{"formula": "La2O(CN2)2", "sg": "C2/c", "xc": "r2SCAN", "La-projected ⟨ω_ph⟩ [cm^-1]": 128, "C-projected ⟨ω_ph⟩ [cm^-1]": 860, "O-projected ⟨ω_ph⟩ [cm^-1]": 346, "N-projected ⟨ω_ph⟩ [cm^-1]": 552}
{"formula": "CsVMo2O8", "sg": "P-3m1", "xc": "r2SCAN+U", "density ρ [g cm⁻³]": 3.68}
{"formula": "HfAuCuIn", "sg": "F-43m", "xc": "MS1", "electronic DOS in a window of about ±0.2 eV centered on the Fermi energy [states/eV per atom]": 0.314, "average v_F [10⁵ m/s]": 7.493}
{"formula": "NaSrZnBi", "sg": "F-43m", "xc": "SevenNet-0 (machine-learned potential)", "frequency of the lowest Γ-point optical mode (negative values denote imaginary frequencies) [cm^-1]": 48.22}
{"formula": "Ba3HfTi2O9", "sg": "P-3m1", "xc": "r2SCAN", "formation energy [eV/atom]": -3.5}
{"formula": "Y5V2O12", "sg": "C2/m", "xc": "r2SCAN+U", "average volume of yttrium atoms by Bader partitioning [Å3]": 12.4, "average volume of vanadium atoms by Bader partitioning [Å3]": 6.4, "average volume of oxygen atoms by Bader partitioning [Å3]": 13.9}
{"formula": "WSi2C3 (100)", "sg": "I-4m2", "case": "9.3 Å film", "xc": "HSE06", "electronic DOS in a window of about ±0.2 eV centered on the Fermi energy [states/eV per atom]": 0.127}
{"formula": "ordered Ge0.75Si0.25", "sg": "P-4m2", "xc": "r2SCAN", "shear modulus [GPa]": 60, "tensile modulus [GPa]": 142}
{"formula": "Rb2TiI4Cl2", "sg": "C2/m", "xc": "HSE06", "calculated smallest direct gap [eV]": 1.97, "calculated band gap including spin-orbit coupling [eV]": 1.79, "calculated lowest direct bandgap including spin-orbit interaction [eV]": 1.82}
{"formula": "Sc2RuZn4", "sg": "P4/nmm", "xc": "r2SCAN", "interband ε_2 at 3 eV": 17, "interband ε_2 at 5 eV": 8.3}
{"formula": "cubic Ca3BiN(110)/trigonal GaAsO4(01-12) interface", "xc": "r2SCAN+rVV10", "ideal work of separation [J/m²]": 1.50, "shortest interatomic distance across the interface [Å]": 1.84}
{"formula": "CaAg2Al2", "sg": "I4/mmm", "xc": "r2SCAN", "interband ε_2 at 3 eV": 7.5, "interband ε_2 at 5 eV": 3.9}
{"formula": "Ni5RhCu2", "sg": "Immm", "xc": "r2SCAN", "number of electrons in occupied 3d states per Ni atom": 8.8, "band center ε_3d − E_F of occupied Ni states [eV]": -1.98, "number of electrons in occupied 4d states per Rh atom": 8.4, "band center ε_4d − E_F of occupied Rh states [eV]": -3.11, "number of electrons in occupied 3d states per Cu atom": 9.7, "band center ε_3d − E_F of occupied Cu states [eV]": -2.91}
{"formula": "ordered BeS0.5Se0.5", "sg": "P-4m2", "case": "+1.6% uniaxial strain along [110]", "xc": "r2SCAN", "lattice parameter along the a axis [Å]": 3.572, "c [Å]": 4.996, "density ρ [g cm⁻³]": 3.364, "mean distance to the closest neighbouring atom [Å]": 2.161, "shortest Be nearest-neighbour distance [Å]": 2.141, "longest Be–X distance (X = first-shell neighbor) [Å]": 2.218}
{"formula": "Fr2HfSe3", "sg": "Cmcm", "xc": "r2SCAN+rVV10", "average volume of francium atoms by Bader partitioning [Å3]": 44.4, "average volume of hafnium atoms by Bader partitioning [Å3]": 14.8, "average volume of selenium atoms by Bader partitioning [Å3]": 41.0}
{"formula": "Rh2Al8Si", "sg": "C2/m", "xc": "r2SCAN", "plasma energy [eV]": 4.44, "v_F,rms [×10⁵ m/s]": 7.16, "figure of merit ρ_0λ [×10⁻¹⁶ Ω m²]": 19.6, "min. plasma freq. [eV]": 4.14, "highest plasma frequency ω_p in any direction [eV]": 4.84, "electrical resistivity times electron mean free path (ρ·λ) for transport along the best axis [×10⁻¹⁶ Ω m²]": 16.8}